Calculated properties

Formula  Space group  Functional  Result
trigonal Al2 Cu3 Nb1 Ni2  P3m1, #156  DFT (PBEsol)  unit cell volume (8 atoms) 105.3 Å³
NbMo3  P2/m  AM05  unit cell volume (4 atoms) 63.28 Å³; volume per atom 15.82 Å³
cubic cesium hafnium bromide  -  SCAN  unit cell volume (Z = 4) 1291 Å³
trigonal Cu2 Mg1 Si2 Sr1  P3̄m1, #164  PET-OMat-S (machine-learned potential)  unit cell volume 111.0 Å³; number of formula units Z 1